First-principles data

Calculations on Ag5 Bi1 F8 (space group I4̄) with r2SCAN yield an electron density-of-states effective mass of 2.6 m₀, an electron effective density of states (Nc) at 300 K of 1e+20 cm⁻³, an energy separation to the next conduction band of 2.87 eV, a hole effective mass of 13 m₀, a hole density-of-states effective mass of 20 m₀ and a 300 K effective density of valence-band states N_V of 2.2e+21 cm⁻³.

With r2SCAN, we obtain for PuO2 (space group Fm-3m) an electron density-of-states effective mass of 21 m₀, an electron effective density of states (Nc) at 300 K of 2.4e+21 cm⁻³, an energy offset of the next same-spin conduction band of 0.00 eV, a hole effective mass of 6.2 m₀, a hole density-of-states effective mass of 15 m₀ and a 300 K effective density of valence-band states N_V of 1.4e+21 cm⁻³.

Calculations on CeSe2Cl2 (space group C2/m) with r2SCAN+rVV10 yield an electron density-of-states effective mass of 28 m₀, an electron effective density of states (Nc) at 300 K of 3.7e+21 cm⁻³, an energy separation to the next conduction band of 0.05 eV, a hole effective mass of 2.4 m₀, an effective mass of holes within the layers of 4.6 m₀ and a hole density-of-states effective mass of 8.1 m₀.

With r2SCAN, we obtain for Li2BaPa2O7 (space group I4/mmm) an electron density-of-states effective mass of 17 m₀, an electron effective density of states (Nc) at 300 K of 1.7e+21 cm⁻³, an energy separation to the next conduction band of 0.00 eV, a hole effective mass of 1.8 m₀, a hole density-of-states effective mass of 2.8 m₀ and a 300 K effective density of valence-band states N_V of 1.2e+20 cm⁻³.

Calculations on Al4 O8 Ti1 (space group C2/m) with r2SCAN yield an electron density-of-states effective mass of 6.8 m₀, an electron effective density of states (Nc) at 300 K of 4.5e+20 cm⁻³, an energy separation to the next conduction band of 0.90 eV, a hole effective mass of 5.9 m₀, a hole density-of-states effective mass of 7.7 m₀ and a 300 K effective density of valence-band states N_V of 5.4e+20 cm⁻³.

With r2SCAN, we obtain for SrAg2F4 (space group C2/m) an electron density-of-states effective mass of 0.65 m₀, an electron effective density of states (Nc) at 300 K of 1.3e+19 cm⁻³, an energy separation to the next conduction band of 4.02 eV, a hole effective mass of 20 m₀, a hole density-of-states effective mass of 19 m₀ and a 300 K effective density of valence-band states N_V of 2.2e+21 cm⁻³.

Calculations on Ca1 Mg6 Mn1 O8 (space group P4/mmm) with r2SCAN+U yield an electron density-of-states effective mass of 0.35 m₀, an electron effective density of states (Nc) at 300 K of 5.3e+18 cm⁻³, an energy offset of the next same-spin conduction band of 0.86 eV, a hole effective mass of 2.5 m₀, a hole density-of-states effective mass of 7.0 m₀ and a 300 K effective density of valence-band states N_V of 4.6e+20 cm⁻³.

With r2SCAN+rVV10, we obtain for CaMgAsBr (space group R-3m) an electron density-of-states effective mass of 1.4 m₀, an electron effective density of states (Nc) at 300 K of 4.2e+19 cm⁻³, an energy separation to the next conduction band of 0.46 eV, a hole effective mass of 1.2 m₀, a hole density-of-states effective mass of 2.8 m₀ and a 300 K effective density of valence-band states N_V of 1.2e+20 cm⁻³.